Ba2TiNb4O9 in P4/mmm; r2SCAN, from the Fermi surface; mean plasma frequency: 2.36 eV